| crystal | space group | system | functional | result |
|---|---|---|---|---|
| orthorhombic LuSeO₃Cl | Pnma | calculated at 600 K | r2SCAN meta-GGA | frequency below which phonons contribute 50% of κL 45 1/cm; frequency below which phonons contribute 90% of κL 171 1/cm |
| monoclinic InAgIrLa₂ | P2₁/m | - | r2SCAN meta-GGA | interband contribution to ε2 at 0.5 eV 73; interband contribution to ε2 at 0.75 eV 50; interband contribution to ε2 at 1 eV 38; interband contribution to ε2 at 1.25 eV 28; interband contribution to ε2 at 1.5 eV 21; interband contribution to ε2 at 2 eV 16 |